{"formula": "MgInGa3", "sg": "P21/c", "xc": "r²SCAN", "density of states at the Fermi level [per eV per atom]": 0.31}
{"formula": "tetragonal CaRuGa", "sg": "P4/nmm, #129", "xc": "r²SCAN", "density of states at the Fermi level [per eV per atom]": 0.53}
{"formula": "tetragonal Mn3CoRh12", "sg": "P4/mmm, #123", "xc": "r²SCAN", "density of states at the Fermi level [per eV per atom]": 1.00}
{"formula": "tetragonal Zr2Ru5GeSi2", "sg": "P4/mbm, #127", "xc": "r²SCAN", "density of states at the Fermi level [per eV per atom]": 0.26}
{"formula": "tetragonal Hf4MnRu5", "sg": "P4/mmm, #123", "xc": "r²SCAN", "density of states at the Fermi level [per eV per atom]": 0.38}
{"formula": "monoclinic Y2CuSn", "sg": "P21/m, #11", "xc": "r²SCAN", "density of states at the Fermi level [per eV per atom]": 0.45}
{"formula": "orthorhombic Y11Co4In9", "sg": "Cmmm, #65", "xc": "r²SCAN", "density of states at the Fermi level [per eV per atom]": 0.49}
{"formula": "rhombohedral Ce4Fe3B6", "sg": "R-3m, #166", "xc": "r²SCAN", "density of states at the Fermi level [per eV per atom]": 0.64}
{"formula": "Sr3Pd7B2", "sg": "R-3m", "xc": "r²SCAN", "density of states at the Fermi level [per eV per atom]": 0.21}
{"formula": "orthorhombic SrRhAl2", "sg": "Cmcm, #63", "xc": "r²SCAN", "density of states at the Fermi level [per eV per atom]": 0.49}
{"formula": "orthorhombic PtAu5", "sg": "Cmmm, #65", "xc": "r²SCAN", "density of states at the Fermi level [per eV per atom]": 0.30}
{"formula": "rhombohedral SrPdZnGa", "sg": "R3m, #160", "xc": "r²SCAN", "density of states at the Fermi level [per eV per atom]": 0.46}
{"formula": "orthorhombic Mg3RhGa2", "sg": "Immm, #71", "xc": "r²SCAN", "density of states at the Fermi level [per eV per atom]": 0.44}
{"formula": "monoclinic Ba2Pd6CuSi", "sg": "C2/m, #12", "xc": "r²SCAN", "density of states at the Fermi level [per eV per atom]": 0.33}
{"formula": "orthorhombic Ta5W", "sg": "Cmmm, #65", "xc": "r²SCAN", "density of states at the Fermi level [per eV per atom]": 1.07}
{"formula": "triclinic Ag4Al5", "sg": "P-1, #2", "xc": "r²SCAN", "density of states at the Fermi level [per eV per atom]": 0.30}